Ca3CoN3 (P63/m) was studied in r2SCAN (remark: without scattering by spins), where its aa component of the lattice thermal conductivity tensor at 300 K (BTE with r2SCAN force constants) equals 7.37 W m-1 K-1, its r2SCAN lattice thermal conductivity κL in the b direction at 300 K from the phonon Boltzmann equation equals 7.37 W m-1 K-1, its κph ∥ c (300 K, BTE, r2SCAN) equals 10.58 W m-1 K-1, its average lattice thermal conductivity κL at 300 K without isotope scattering (Boltzmann transport equation, r2SCAN) equals 8.54 W m-1 K-1 and its phonon thermal conductivity κph in the direction where it is highest, from the Boltzmann equation with r2SCAN at 300 K equals 10.58 W m-1 K-1.

Ca3AsN (Pnma) was studied in r2SCAN+rVV10, where its aa component of the lattice thermal conductivity tensor at 300 K (BTE with r2SCAN force constants) equals 2.44 W m-1 K-1, its r2SCAN lattice thermal conductivity κL in the b direction at 300 K from the phonon Boltzmann equation equals 2.23 W m-1 K-1, its κph ∥ c (300 K, BTE, r2SCAN) equals 2.33 W m-1 K-1, its phonon mean free path at which the normalized cumulative κL reaches 0.5 (BTE with r2SCAN, T = 300 K) equals 2.7 nm, its average lattice thermal conductivity κL at 300 K without isotope scattering (Boltzmann transport equation, r2SCAN) equals 2.37 W m-1 K-1 and its τ_4ph⁻¹/τ_tot⁻¹ for heat-carrying modes (r2SCAN-BTE, T = 300 K) equals 13.8 %.